Q: What does r²SCAN+U, scaled to measurement give for olivine-type Mg2SiS4 (Pnma)?
A: The r²SCAN+U emission energy Eem of Mn²⁺ is 1.80 eV.

Q: What does r²SCAN+U, scaled to measurement give for PbCdI4 (P21/c) (ion: Mn2+)?
A: The r²SCAN+U emission energy Eem of Mn²⁺ is 2.28 eV.

Q: What does r²SCAN+U, scaled to measurement give for monticellite (CaMgSiO4) (Pnma) (ion: Mn2+, site: Ca)?
A: The r²SCAN+U emission energy Eem of Mn²⁺ is 2.233 eV.

Q: What does r²SCAN+U, scaled to measurement give for CdSb2O4 (P42/mbc)?
A: The r²SCAN+U emission energy Eem of Mn²⁺ is 1.76 eV.